Calculated properties

Q: What does PBEsol give for ZnMgO2 [P4/mmm]?
A: The unit cell volume is 38.25 Å³ and the number of formula units Z is 1.

Q: What does PBEsol give for NiAuSn2 [P-3m1]?
A: The unit cell volume (Z = 1) is 76.89 Å³ and the volume per atom is 19.22 Å³.

Task: estimate the r2SCAN result for Al2Pd5Np [I4/mmm] (remark: not the ground state).
Answer: unit cell volume (16 atoms) 256.8 Å³ and volume per atom 16.05 Å³

Q: What does r2SCAN+D3(BJ) give for ZnTa2O6 [C2/m]?
A: The unit cell volume is 217.7 Å³, the number of atoms in the cell is 18 and the volume per atom is 12.09 Å³.

Q: What does r2SCAN+rVV10 give for CsAgI2 [Pcca]?
A: The unit cell volume (Z = 4) is 670.1 Å³ and the volume per atom is 41.88 Å³.

Task: estimate the SevenNet-l3i5 (machine-learned potential) result for ordered Mg0.5Zn0.5Te [P-4m2].
Answer: unit cell volume 128.3 Å³, number of atoms in the cell 4 and volume per atom 32.09 Å³

Q: What does r2SCAN give for Al2O3 [Pbcn]?
A: The unit cell volume (Z = 4) is 166.4 Å³.

Q: What does r2SCAN give for YLi3S3 [R-3]?
A: The unit cell volume (hexagonal axes) is 811.4 Å³ and the number of formula units Z is 6.

Task: estimate the PET-OMAD-S (machine-learned potential) result for PtTiSi2 [P2_1/m].
Answer: unit cell volume 122.2 Å³ and number of atoms in the cell 8

Task: estimate the r2SCAN result for Fe6BP [P2_1/m].
Answer: unit cell volume (16 atoms) 173.3 Å³

Task: estimate the PBE result for ZnCo2Ce [Fm-3m].
Answer: unit cell volume (16 atoms) 245.9 Å³

Task: estimate the r2SCAN+U result for VCr2SrO6 [Cmc2_1].
Answer: unit cell volume (40 atoms) 525.6 Å³

Task: estimate the HSE06 result for TiVSiC3 [P3m1].
Answer: unit cell volume (6 atoms) 68.61 Å³

Task: estimate the PET-OMAD-S (machine-learned potential) result for Sc5YN6 [C2/m].
Answer: unit cell volume 280.3 Å³ and number of formula units Z 2

Q: What does PBEsol give for Sr2CuO2Se [P4/mmm]?
A: The unit cell volume is 103.8 Å³ and the number of atoms in the cell is 6.

Task: estimate the HSE06 result for GaCuI4 [I-4].
Answer: unit cell volume (12 atoms) 485.0 Å³ and volume per atom 40.42 Å³

Task: estimate the PBE result for Co2Nb3Si3 [Cmcm].
Answer: unit cell volume 447.7 Å³, number of formula units Z 4 and volume per atom 13.99 Å³

Q: What does r2SCAN give for MgZrO3 [R-3c]?
A: The unit cell volume (hexagonal axes, Z = 6) is 361.5 Å³.

Task: estimate the r2SCAN result for Ta27ScAs18S18 [Cm].
Answer: unit cell volume 2353 Å³, number of formula units Z 2 and volume per atom 18.38 Å³

Task: estimate the PET-OMat-S (machine-learned potential) result for CuCo3MoTa [R3m].
Answer: unit cell volume (hexagonal axes, Z = 3) 226.8 Å³

Q: What does r2SCAN give for ReFeTh2B8 [Amm2]?
A: The unit cell volume is 263.4 Å³ and the number of formula units Z is 2.

Q: What does r2SCAN give for Fe2PrP2 [I4/mmm]?
A: The unit cell volume (10 atoms) is 165.1 Å³.

Q: What does r2SCAN give for TiSc3O6 [Ia-3]?
A: The unit cell volume is 931.2 Å³, the number of atoms in the cell is 80 and the volume per atom is 11.64 Å³.

Q: What does r2SCAN+U give for MnNi7Cs16F48 [Fm-3m]?
A: The unit cell volume (288 atoms) is 5642 Å³.